Calculated properties

Calculations on Cu4ZrSe4 (I-42m) with DFT-r2SCAN yield a computed direct band gap deformation potential ∂E_g,dir/∂ln V of -2.54 eV and a modulus of hydrostatic compression of 66.6 GPa.
Calculations on PtSi2 (Cmce) with DFT-r2SCAN yield a number of electrons in occupied 5d states per Pt atom of 8.9, a normalized first moment of the occupied Pt 5d projected density of states about E_F of -5.87 eV, a number of electrons in occupied 3p states per Si atom of 2.7 and a normalized first moment of the occupied Si 3p projected density of states about E_F of -5.47 eV.
With r2SCAN+rVV10 with HSE06 band edges, we obtain for a Ga-site vacancy in K6Na3GaSb4 (P63/mmc) (under the most favorable growth conditions for the defect) (remark: further charges may be stable) a formation energy with the Fermi level at midgap of 0.88 eV.
Calculations on rock-salt PaN (110) on perovskite LaLuO3 (001) with r2SCAN+rVV10 (remark: this method failed a lab check: work of separation) yield an ideal work of separation of 1.90 J m⁻².